First-principles data

Calculations on Be₂SrN₂ (I4/mcm, #140) (at 300 K) with r²SCAN yield a frequency ω at which the normalized cumulative κL reaches 50% of 244 1/cm and a frequency ω at which the normalized cumulative κL reaches 90% of 561 1/cm. With r²SCAN+rVV10, we obtain for CaBaS₂ (R3̄m, #166) (at 600 K) a frequency ω at which the normalized cumulative κL reaches 50% of 57 1/cm and a frequency ω at which the normalized cumulative κL reaches 90% of 162 1/cm. Calculations on alpha-Pt₃Nb (at 300 K) with r²SCAN yield a frequency ω at which the normalized cumulative κL reaches 50% of 63 1/cm and a frequency ω at which the normalized cumulative κL reaches 90% of 133 1/cm. Calculations on BaSc2(P2O7)2 (P-1) (at 300 K) with r²SCAN yield a frequency ω at which the normalized cumulative κL reaches 50% of 75 1/cm and a frequency ω at which the normalized cumulative κL reaches 90% of 297 1/cm. Calculations on ZnMg₄O₅ (C2/m, #12) (at 300 K) with r²SCAN yield a frequency ω at which the normalized cumulative κL reaches 50% of 93 1/cm and a frequency ω at which the normalized cumulative κL reaches 90% of 381 1/cm. Calculations on Al₃Pt₅ (Pbam, #55) (at 300 K) with r²SCAN yield a frequency ω at which the normalized cumulative κL reaches 50% of 47 1/cm and a frequency ω at which the normalized cumulative κL reaches 90% of 123 1/cm. With r²SCAN+U+rVV10, we obtain for cobalt(IV) oxide (CoO₂) (C2/m, #12) (at 300 K) a frequency ω at which the normalized cumulative κL reaches 50% of 156 1/cm and a frequency ω at which the normalized cumulative κL reaches 90% of 322 1/cm. With r²SCAN, we obtain for Na₂Y₂O₇B₂ (P2₁/c, #14) (at 300 K) a frequency ω at which the normalized cumulative κL reaches 50% of 51 1/cm and a frequency ω at which the normalized cumulative κL reaches 90% of 227 1/cm. With r²SCAN, we obtain for molybdenum mononitride (MoN) (P6₃/mmc, #194) (at 600 K) a frequency ω at which the normalized cumulative κL reaches 50% of 153 1/cm and a frequency ω at which the normalized cumulative κL reaches 90% of 252 1/cm. Calculations on MgCa₂S₃ (P3̄m1, #164) (at 600 K) with r²SCAN yield a frequency ω at which the normalized cumulative κL reaches 50% of 120 1/cm and a frequency ω at which the normalized cumulative κL reaches 90% of 233 1/cm. Calculations on manganese(II) selenate (MnSeO₄) (Pnma, #62) (at 300 K) with r²SCAN+U yield a frequency ω at which the normalized cumulative κL reaches 50% of 57 1/cm and a frequency ω at which the normalized cumulative κL reaches 90% of 209 1/cm. With r²SCAN, we obtain for AlNiS₂ (I2₁2₁2₁, #24) (at 300 K) a frequency ω at which the normalized cumulative κL reaches 50% of 45 1/cm and a frequency ω at which the normalized cumulative κL reaches 90% of 114 1/cm. Calculations on Zn₄MgS₅ (P3m1, #156) (at 600 K) with r²SCAN yield a frequency ω at which the normalized cumulative κL reaches 50% of 51 1/cm and a frequency ω at which the normalized cumulative κL reaches 90% of 116 1/cm. Calculations on AgSr₃SbO₆ (R3̄c, #167) (at 600 K) with r²SCAN yield a frequency ω at which the normalized cumulative κL reaches 50% of 64 1/cm and a frequency ω at which the normalized cumulative κL reaches 90% of 268 1/cm. With r²SCAN, we obtain for hexagonal diamond Si (P63/mmc) (at 600 K) a frequency ω at which the normalized cumulative κL reaches 50% of 112 1/cm and a frequency ω at which the normalized cumulative κL reaches 90% of 241 1/cm. With r²SCAN, we obtain for CaMg2F6 (C2/m) (at 600 K) a frequency ω at which the normalized cumulative κL reaches 50% of 78 1/cm and a frequency ω at which the normalized cumulative κL reaches 90% of 333 1/cm.